{"compound": "Br solute in Pt at 500 K", "method": "r2SCAN meta-GGA", "segregation energy at the most favorable site [eV]": -1.491, "lattice volume expansion per solute atom [Å3]": 5.984}